Simulation summary

Calculations on rubidium gallium hafnium oxide (RbGaHf2O6) (P4/mmm) with DFT (PBEsol) yield a volume of the conventional unit cell (Z = 1) of 143.4 Å³.
Calculations on strontium magnesium indium oxide (Sr7Mg16InO24) (Fmm2) with PBE0 yield a cell volume (192 atoms) of 2342 Å³ and a volume per atom of 12.20 Å³.
Calculations on intermetallic ScZrCu2 (P4/mmm) with MACE-MPA-0 (machine-learned potential) yield a unit-cell volume (4 atoms) of 69.54 Å³ and a volume per atom of 17.38 Å³.
Calculations on Sr3Co2Au6Sn3 (C2/m) with DFT (PBE) yield a unit-cell volume of 656.0 Å³ and a number of formula units Z of 2.